Computed values

Compound  Symmetry  Case  Method  3rd-order/2nd-order force ratio in percent for thermal displacements with classical statistics  4ph percentage of the scattering rate of heat-carrying modes  Wave-like tunneling share of κ_L in percent
LaBiSnO6  P-31c  absolute temperature 600 K  r2SCAN  21  7  13
LiTa3O8  P21/c  at 300 K  r2SCAN  14  5  17
Sr2LaTaN4  Pmn21  absolute temperature 600 K  r2SCAN  21  7  10
half-Heusler HfNiSi  -  absolute temperature 600 K  r2SCAN  16  7  0.00
CoGa2Se4  I-4  absolute temperature 600 K  r2SCAN  26  13  2
AuInCr4S8  F-43m  absolute temperature 300 K  r2SCAN  16  12  6
Ca6Ni5O15  P21  absolute temperature 600 K  r2SCAN+U  22  11  44
Mg3MnSe4  Pmn21  absolute temperature 300 K  r2SCAN+rVV10  22  19  1
BaCaVO(PO4)2  P21/c  absolute temperature 600 K  r2SCAN+U  20  16  57
ZnCr2Se2S2  F-43m  absolute temperature 600 K  r2SCAN  24  9  4
Ca5Ge2P6  Pbam  absolute temperature 600 K  r2SCAN  27  9  19
BiIn2S4  P4/nnc  at 300 K  r2SCAN+rVV10  19  13  8